DFT results

[DFT-r2SCAN] amorphous ZrO₂, Zr-site Al, mean over sites (remark: the same calculation in HSE06 failed its lab check; a learned potential made the glass): (0/−1) CTL above the VBM = 0.37 eV
[DD-RSH-CAM] Rb2Li14Pb3O14 (Immm), O vacancy, site 8m at 0.29 0 0.25 (remark: further charges may be stable): (+2/+1) CTL above the VBM = 2.80 eV, (+2/+1) CTL below the CBM = 2.21 eV, (+1/0) CTL above the VBM = 3.03 eV, (+1/0) CTL below the CBM = 1.98 eV
[DD-RSH-CAM] Ba2CaC6O6N6 (R-3), Si on N's site (remark: further charges may be stable): (0/−1) CTL above the VBM = 4.54 eV, (0/−1) CTL below the CBM = 3.28 eV
[DFT-HSE06] gallium monoarsenide, complex of Ga-site Mg and a Ga monovacancy (remark: Mg_Ga–v_Ga(0) can rearrange into a lower defect; the host may rearrange around Mg_Ga–v_Ga(0); Mg_Ga–v_Ga can rearrange into a lower defect): (0/−2) CTL above the VBM = 0.53 eV, (0/−2) CTL below the CBM = 0.82 eV
[r2SCAN with HSE06 band edges] KBePO4 (Pna21), C on O's site, site 4a at 0.01 0.59 0.01: (−1/−2) CTL above the VBM = 6.07 eV, (−1/−2) CTL below the CBM = 1.13 eV
[DFT-HSE06] pyrope garnet Mg₃Al₂Si₃O₁₂, Mg monovacancy (remark: further charges may be stable): (+2/0) CTL above the VBM = 0.33 eV, (+2/0) CTL below the CBM = 6.72 eV, (0/−2) CTL above the VBM = 1.48 eV, (0/−2) CTL below the CBM = 5.57 eV
[r2SCAN+rVV10 with HSE06 band edges] 2H-tungsten(IV) sulfide, W-site Fe: (−2/−3) CTL above the VBM = 1.55 eV, (−2/−3) CTL below the CBM = 0.03 eV
[r2SCAN with HSE06 band edges] orthorhombic disilicon dinitride oxide (Cmc2₁, orthorhombic), Si-site As (remark: further charges may be stable): (+1/−1) CTL above the VBM = 3.62 eV, (+1/−1) CTL below the CBM = 2.99 eV, (−1/−3) CTL above the VBM = 5.63 eV, (−1/−3) CTL below the CBM = 0.98 eV
[r2SCAN with HSE06 band edges] orthorhombic LaTa₃O₉ (Pnma, orthorhombic), Ta on the La site (remark: further charges may be stable): (+2/+1) CTL above the VBM = 3.39 eV, (+2/+1) CTL below the CBM = 0.91 eV, (+1/−4) CTL above the VBM = 4.08 eV
[DFT-HSE06] Li2ScIO6 (R3), interstitial H: (+1/−1) CTL above the VBM = 3.35 eV, (+1/−1) CTL below the CBM = 1.31 eV
[r2SCAN with HSE06 band edges] orthorhombic Lu₂WO₆ (P2₁2₁2₁, orthorhombic), O-site C, site 4a at 0.18 0.64 0.82 (remark: further charges may be stable): (+4/+1) CTL above the VBM = 2.66 eV, (+4/+1) CTL below the CBM = 2.30 eV
[r2SCAN with HSE06 band edges] monoclinic Ge(SeO₃)₂ (P2₁/c, monoclinic), O-site N, site 4e at 0.28 0.16 0.98: (0/−1) CTL above the VBM = 2.53 eV, (0/−1) CTL below the CBM = 3.29 eV
[DD-RSH-CAM] Ba2Y(CO3)2F3 (Pbcn), O vacancy, site 8d at 0.2 0.12 0.86 (remark: further charges may be stable): (−1/−2) CTL above the VBM = 8.96 eV, (−1/−2) CTL below the CBM = 1.16 eV
[r2SCAN+rVV10 with HSE06 band edges] stannite Cu₂CdSiTe₄, Cu monovacancy: (0/−1) CTL above the VBM = 0.04 eV, (0/−1) CTL below the CBM = 1.25 eV
[DFT-HSE06] Y2SiO5 (P21/c), interstitial Si: (−3/−4) CTL above the VBM = 5.93 eV, (−3/−4) CTL below the CBM = 0.58 eV
[DD-RSH-CAM] orthorhombic SrLaAgSe₂S (Cmcm, orthorhombic), S monovacancy (remark: further charges may be stable): (+2/+1) CTL above the VBM = 1.08 eV, (+2/+1) CTL below the CBM = 1.48 eV, (+1/0) CTL above the VBM = 1.20 eV, (+1/0) CTL below the CBM = 1.36 eV